F-43m GaAs(100)/F-43m GaP(100) stack, fit 2 by HSE06 -> barrier height for holes going from GaAs to GaP 0.51 eV
Fm-3m PbSe(100)/P4/nmm SnO(001) stack by r2SCAN+rVV10 with HSE06 band edges -> barrier height for holes going from PbSe to SnO 0.146 eV
P-3m1 CaMg2N2(0001)/4H SiC(0001)A stack by r2SCAN+rVV10 with HSE06 band edges -> barrier height for holes going from CaMg2N2 to SiC -0.782 eV, barrier height for electrons going from SiC to CaMg2N2 -0.617 eV
P63/mmc WS2(0001)/Pnma CaSc2O4(100) stack by r2SCAN+rVV10 with HSE06 band edges -> barrier height for holes going from WS2 to CaSc2O4 0.35 eV, barrier height for electrons going from CaSc2O4 to WS2 -3.34 eV